Computed values

Crystal, Space group, Method, Cell volume [Å³], Number of atoms in the cell, Volume per atom [Å³]
barium silver selenide (Ba2Ag2Se3), C2/m, SevenNet-0 (machine-learned potential), 821.6, 28, 29.34